r2SCAN gives rhombohedral bismuth nickel indium oxide (BiNi<sub>2</sub>InO<sub>6</sub>) (space group R3) a conventional cell volume (hexagonal axes) of 343.8 Å³ and a number of formula units Z of 3.